Calculated properties

DFT-r2SCAN gives the 121Sb Mössbauer parameters of rhombohedral MnPtSb2Ti2 [R3m, #160] a mean IS (vs. InSb) of 2.49 mm/s. DFT-HSE06 predicts that O-site S (site 2 of 4) in monazite-type LaO4V (1 in 16) has an energy of substitution of 3.34 eV. PET-OMat-S (machine-learned potential) gives Zr4MoAl3 [I4/mmm] a formation energy per atom of -0.34 eV atom⁻¹. DFT-r2SCAN gives monoclinic HfO7Si2Tl2 [P21/m, #11] a theoretical smallest direct gap including spin–orbit coupling (SOC) of 4.04 eV. r²SCAN with HSE06 band edges predicts that F on O's site in ZnO [F-43m] (in the growth that favours it most) (remark: further charges may be stable) has an E_f(q = +1, EF = E_VBM) of -2.01 eV and an E_f(q = 0, EF = E_VBM) of 0.36 eV. optB86b-vdW predicts that hexagonal CGeV2 [P63/mmc, #194] has a mean atomic volume of 11.7 Å³/atom. DFT-r2SCAN predicts that tetragonal La2PdRh4Sn3 [P-4m2, #115] has a n(La 5d) per atom summed over filled states of 2.0, an occupied La 5d band center relative to the Fermi level of -2.54 eV, a n(La 4f) per atom summed over filled states of 0.2, an occupied La 4f band center relative to the Fermi level of -1.77 eV, a n(Rh 4d) per atom summed over filled states of 8.4 and an occupied Rh 4d band center relative to the Fermi level of -2.23 eV. DFT-r2SCAN predicts that orthorhombic GeLa2Pt3 [Fmmm, #69] has a mean La Bader volume of 21.0 Å^3, a mean Pt Bader volume of 25.2 Å^3 and a mean Ge Bader volume of 19.5 Å^3. r²SCAN+rVV10 with HSE06 band edges gives a missing Sb atom in monoclinic BiSbTe3 [P2/m, #10] (in the growth that favours it most) (remark: further charges may be stable) an E_f(q = +1, EF = E_VBM) of 1.06 eV and an E_f(q = -3, EF = E_VBM) of 1.27 eV. DFT-PBEsol gives FeGaIn [Pmmm] (spins alternating (010) planes) a magnetic moment per atom of 0.00 μB per atom. DFT-PBEsol gives BaRh2Sn2 [I4/mmm] a bulk modulus of 74 GPa. DFT-PBEsol gives orthorhombic AlCoPt [Pnma, #62] a formation energy per atom of -0.55 eV atom⁻¹. HSE06+D3 predicts that triclinic C4H20B4Cl2P2O6 [P-1, #2] (remark: doubtful) has a harmonic mean of the directional hole effective masses of 3.990 m₀. r²SCAN+U predicts that the (20-1) surface of monoclinic CaClFeO2 [C2/m, #12] (terminated by OCl over Fe) has an out-of-plane displacement of outer chlorine atoms (positive away from the slab centre) of -0.03 Å and an out-of-plane displacement of outer oxygen atoms (positive away from the slab centre) of 0.09 Å. DFT-PBEsol predicts that HfTaNb [I4mm] has a (ρλ)_avg over directions of 6.550 10⁻¹⁶ Ω m², a product of resistivity and electron mean free path in the ab plane of 5.682 10⁻¹⁶ Ω m², a c-axis resistivity–mean free path product of 9.432 10⁻¹⁶ Ω m², a νH of 0.354, a vL (polycrystal) of 4.022 km s⁻¹ and a shear sound speed (polycrystalline) of 1.912 km s⁻¹. MGGAC predicts that trigonal C6Ge3HfTa2 [P3m1, #156] has an electronic DOS in a window of about ±0.4 eV centered on the Fermi energy of 0.284 states/eV per atom.